Simulation summary

Calculations on cubic C (carbon) [Fd-3m] with DFT-PBE yield a hole eff. mass (directional harmonic avg.) of 0.346 m₀. Experimentally, C (Fd-3m) has a hole mass of 1.1 m_e (diamond, single crystal, 1e+16 carriers per cm³, 300 K, type IIb, p-type, optical).
Calculations on rhombohedral Zn3TeO6 (zinc orthotellurate) [R3] (biaxial ε_∥ = -2.4%, (0001) plane) with DFT-PBEsol yield a hole eff. mass (directional harmonic avg.) of 1.924 m₀ and an average of the two in-plane principal stresses (tension taken as positive) of -8.534 GPa.
Calculations on tetragonal MgHgS2 [P-4m2] (uniaxial [001] strain of -1%) with RPBE+SOC yield a hole eff. mass (directional harmonic avg.) of 0.408 m₀.
Calculations on monoclinic BaPbHf2O6 [Cm] with DFT-PBEsol (remark: doubtful: it relaxed to a cell whose proportions differ from the given one's by over 8%) yield a hole eff. mass (directional harmonic avg.) of 1.593 m₀.
Calculations on rocksalt strontium telluride with DFT (LDA) yield a hole eff. mass (directional harmonic avg.) of 0.305 m₀.
Calculations on tetragonal GaB2N2P [I-4m2] (biaxial ε_∥ = +3.6%, (001) plane) with DFT (r2SCAN) yield a hole eff. mass (directional harmonic avg.) of 0.368 m₀, a ΔE vs. the undeformed cell of 29.42 meV atom⁻¹ and an average of the two in-plane principal stresses (tension taken as positive) of 13.09 GPa.
Calculations on Cd2Zn2S3Se [P3m1] with DFT-PBEsol yield a hole eff. mass (directional harmonic avg.) of 0.318 m₀, an arithmetic mean of the Voigt and Reuss shear moduli of 21.17 GPa, an E_VRH of 57.25 GPa, an elastic constant C11 of 91.57 GPa and an elastic constant C12 of 48.92 GPa.
With DFT-PBEsol, we obtain for tetragonal Sc2InN3 [I4/mmm] (biaxial ε_∥ = +0.75%, (001) plane) (remark: doubtful) a hole eff. mass (directional harmonic avg.) of 0.373 m₀.
With r²SCAN+rVV10, we obtain for Hf2N2S [P63/mmc] a hole eff. mass (directional harmonic avg.) of 0.448 m₀.
With DFT (r2SCAN), we obtain for tetragonal GeSiS4 [I-4] a hole eff. mass (directional harmonic avg.) of 1.214 m₀.
Calculations on NaLiBi2O6 [R32] with DFT (r2SCAN) (remark: doubtful) yield a hole eff. mass (directional harmonic avg.) of 4.273 m₀.
Calculations on cubic boron arsenide [F-43m] (biaxial ε_∥ = +2.4%, (111) plane) with DFT-PBEsol yield a hole eff. mass (directional harmonic avg.) of 0.246 m₀, a ΔE vs. the undeformed cell of 16.48 meV atom⁻¹ and an average of the two in-plane principal stresses (tension taken as positive) of 8.044 GPa.